First-principles data

- Li6Sn2O7 (P-1): r2SCAN average Li Bader charge 0.90 e, average Sn Bader charge 2.52 e, average O Bader charge -1.49 e